tetragonal V7Si (I4/mmm, #139)
functional: MACE-MPA-0 (machine-learned potential)
volume of the unit cell: 209.0 Å³
number of formula units Z: 2

tetragonal NbZr2CN2 (I4mm, #107)
functional: r²SCAN+SOC
unit cell volume: 142.9 Å³
number of formula units Z: 2
volume per atom: 11.91 Å³

monoclinic Sr2ZnNpO6 (C2/m, #12)
functional: DFT (r2SCAN)
unit cell volume: 273.0 Å³
number of atoms in the cell: 20

trigonal AuGeNbO5 (P3, #143)
functional: DFT (r2SCAN)
unit cell volume: 287.8 Å³
number of atoms in the cell: 24

monoclinic MnWPt10 (C2/m, #12)
functional: hybrid DFT (HSE06)
remark: not the ground state; doubtful
unit cell volume: 363.1 Å³
number of formula units Z: 2

orthorhombic LaInO3 (Pnma, #62)
functional: DFT (r2SCAN)
unit cell volume: 314.2 Å³
number of atoms in the cell: 20

monoclinic RbCu3S2 (C2/m, #12)
functional: r²SCAN0
unit-cell volume (24 atoms): 452.9 Å³

RbKS5 (Cm)
functional: DFT (PBEsol)
unit cell volume (14 atoms): 421.5 Å³
volume per atom: 30.11 Å³

trigonal TaV3In2C2 (P3m1, #156)
functional: DFT (PBEsol)
unit cell volume (Z = 1): 108.7 Å³
volume per atom: 13.58 Å³

tetragonal Zr2CP (P4/mmm, #123)
functional: PET-OMAD-S (machine-learned potential)
unit cell volume (4 atoms): 61.61 Å³

TiWO5 (I4mm)
functional: DFT (PBE)
cell volume V (Z = 2): 247.4 Å³

zinc-blende InP (F-43m, #216)
functional: RPBE
unit cell volume (8 atoms): 216.8 Å³

W2Te3Se (P3m1)
functional: r²SCAN+rVV10
volume of the unit cell (6 atoms): 145.9 Å³

C15 LuFe2 (Fd-3m, #227)
functional: r²SCANh
cell volume V (Z = 8): 392.4 Å³

Li12O5(O2) (Cmmm)
functional: DFT (r2SCAN)
cell volume: 319.2 Å³
number of formula units Z: 2

orthorhombic LaAgRuO4 (Pmc21, #26)
functional: DFT (r2SCAN)
unit cell volume (14 atoms): 204.5 Å³

trigonal CaBePH (P3m1, #156)
functional: hybrid DFT (HSE06)
conventional cell volume: 53.96 Å³
number of formula units Z: 1

tetragonal Cu2ZnSiTe4 (I-4, #82)
functional: r²SCAN+rVV10
unit-cell volume: 418.8 Å³
number of atoms in the cell: 16

MgRh3B (Pm-3m)
functional: MACE-MPA-0 (machine-learned potential)
unit-cell volume: 68.68 Å³
number of formula units Z: 1
volume per atom: 13.74 Å³

orthorhombic PrSn2 (Cmmm, #65)
functional: DFT (r2SCAN)
unit cell volume (12 atoms): 343.8 Å³
volume per atom: 28.65 Å³

rock-salt TiN (Fm-3m, #225)
functional: r²SCAN+rVV10
unit-cell volume (8 atoms): 75.82 Å³
volume per atom: 9.477 Å³

La2GaTe (P4/mmm)
functional: r²SCAN+rVV10
volume of the unit cell (4 atoms): 129.8 Å³
volume per atom: 32.44 Å³

4H-Ag (P63/mmc)
functional: DFT (PBEsol)
cell volume (4 atoms): 66.92 Å³

SrCaPtAu (C2)
functional: AM05
volume of the conventional unit cell: 200.9 Å³
number of formula units Z: 2